Simulation summary

r²SCAN+rVV10 predicts that Tl2Y2UTe6 [C2/m, no. 12] has a magnetic moment of 0.00 μB/atom.
r²SCAN+rVV10 gives Cs<sub>4</sub>CuSb<sub>2</sub>Cl<sub>12</sub> [C2/m] a magnetic moment of 0.00 μB/atom.